1. rhombohedral Ca₃Ni₇B₂ in R3̄m: r²SCAN bare conduction-electron plasma energy Ep 2.33 eV, smallest principal Drude plasma energy ħω_p 1.90 eV, lowest plasmon energy 9.55 eV, plasmonic FOM (−Re ε/Im ε) at 633 nm 0.39, αs (opaque sample) 40 %, daylight transmission at 10 nm thickness 32 %
2. rhombohedral CoSn(BO₃)₂ in R3̄: r²SCAN+U stiffness matrix element C11 354 GPa, stiffness matrix element C12 133 GPa, stiffness matrix element C13 101 GPa, stiffness matrix element C33 208 GPa, stiffness matrix element C44 66.6 GPa, stiffness matrix element C14 19.6 GPa
3. TaNbInC in P-3m1: GGA-PBEsol incompressibility 181 GPa
4. orthorhombic Ca₂GeS₄ in Fddd: r²SCAN+rVV10 nearest-neighbour bond length d(Ge–S) 2.21 Å, nearest-neighbour bond length d(Ca–S) 2.80 Å
5. monoclinic SnGe₅S₂Se₄ in C2/m: GGA-PBEsol ΔEf -0.26 eV per atom
6. tetragonal K₅Na(S₂O₆)₂Cl₂ in P4/mnc: r²SCAN CBM effective mass 1.80 mₑ
7. B-Ta₂O₅, phosphorus on the oxygen site, on the 8f position with (x, y, z) = (0.11, 0.45, 0.97): r²SCAN with HSE06 band edges (remark: further charges may be stable) (3+/1-) transition level above the valence band 3.63 eV, (3+/1-) transition level below the conduction band 1.07 eV
8. hexagonal NbRh₃ in P6₃/mmc: r²SCAN mean net atomic charge of Nb from Bader analysis 1.48 e, mean net atomic charge of Rh from Bader analysis -0.49 e
9. rhombohedral PtIrTe₃ in R3̄m: r²SCAN+rVV10 total magnetic moment per atom 0.00 μB per atom
10. monoclinic SrWN₃ in C2/m, absolute temperature 600 K: r²SCAN frequency below which phonons contribute 50% of κL in 100 nm grains 75 cm^-1, frequency below which phonons contribute 90% of κL in 100 nm grains 330 cm^-1
11. rhombohedral Bi in R3̄m, uniaxial strain ∥ [11̄00]: +3%: PET-OMat-S (machine-learned potential) (remark: doubtful: it relaxed to a cell whose proportions differ from the given one's by over 8%; without LO-TO splitting) top zone-centre optical mode 97 cm^-1; vs measured: unstrained Bi (rhombohedral, R-3m): highest zone-centre phonon 90 cm⁻¹ (single crystal, 300 K, Raman scattering)
12. monoclinic Rh₇Sn₃ in C2/m, under 9 GPa pressure: GGA-PBEsol average volume per atom 14.8 A^3/atom